[PBEsol] cubic Mn3CrPt12 (space group #229) (remark: another spin order may be lower): net moment = 14.99 μB/formula unit
[r²SCAN] hexagonal CsB2C12 (space group #175): magnetic moment per formula unit = 0.00 μB
[r²SCAN] hexagonal HfCu2 (space group #191): net magnetic moment = 0.00 μB per formula unit
[r²SCAN] tetragonal UMo4Al8 (space group #139) (remark: doubtful: the cell isn't fully relaxed; another spin order may be lower): total spin moment per formula unit = 2.41 μB
[HSE12s] trigonal LaNiO6I (space group #149) (remark: other calculations of this phase find no net moment): magnetic moment per formula unit = 2.00 μB
[r²SCAN] rhombohedral RbNa2ScF6 (space group #146): total spin moment = 0.00 μB/formula unit
[r²SCAN] rhombohedral NiZn2MoO6 (space group #146): net magnetic moment = 0.00 μB per formula unit
[r²SCAN] MoRu (space group Cmmm): magnetic moment = 0.00 μB per formula unit
[HISS] cubic IrCoCuAl (space group #216) (remark: another spin order may be lower): total spin moment per formula unit = 1.59 μB
[r²SCAN+rVV10] zincblende zinc sulfide (space group #216): magnetic moment = 0.00 μB/formula unit
[r²SCAN+U] cubic MnInF3 (space group #198): net magnetic moment = 0.00 μB/formula unit
[HSE06] orthorhombic K2NaInSb2 (space group #64): net magnetic moment = 0.00 μB/formula unit